Within r2SCAN+rVV10, Cs2HgSnS4 [No. 70] is found to have a formation energy of -0.88 eV per atom.
Within r2SCAN+D4, LuYBi2O6 [No. 146] is found to have a magnetic moment of 0.00 μB per atom.
Within r2SCAN+rVV10, Zn4Te3S [Pmn21] is found to have a density of 5.47 g/cm³, an energy above competing phases of 28 meV/atom and a cohesive energy of 2.78 eV/atom.
In experiments on SiC (6H, P63mc), the thermal conductivity is 4.9 W/(cm K) (single crystal, in the basal plane, 300 K, n-type, N impurity 1e17 per cm3, longitudinal heat flow). In experiments on unstrained SiC (4H, P63mc), the thermal conductivity is 345 W/(m K) (single crystal, along c, 300 K, semi-insulating). In experiments on unstrained SiC (α, P63mc), the thermal conductivity is 500 W/(m K) (298 K). SiC [No. 156] (uniaxially strained by -2% along [1-100]) was studied in DFT (PBEsol), where its lowest optical phonon at the zone centre (negative if imaginary) equals 172.2 cm⁻¹, its mean lattice thermal conductivity at 300 K equals 318.1 W/(m K), its lattice thermal conductivity across the c axis at 300 K equals 368.2 W/(m K), its lattice thermal conductivity along the c axis at 300 K equals 218.0 W/(m K) and its mean lattice thermal conductivity at 300 K with a single isotope of each element equals 358.7 W/(m K).
Ti2RuCu [Fm-3m] was studied in r2SCAN meta-GGA, where its magnetic moment equals 0.00 μB per atom.
As measured, SrPd2P2 (I4/mmm) has a superconducting temperature of 0.7 K (ThCr2Si2 type). Within isotropic Eliashberg theory in PBEsol, SrPd2P2 [I4/mmm] is found to have a superconducting temperature by isotropic Eliashberg theory of 0.5 K.
ZnCr2O2Cl4 [No. 12] was studied in r2SCAN+rVV10, where its formation energy equals -1.84 eV per atom.
LaIr2B2 [No. 139] was studied in PBEsol with the coupling to phonons, where its Sommerfeld coefficient γ equals 4.75 mJ/(mol K²).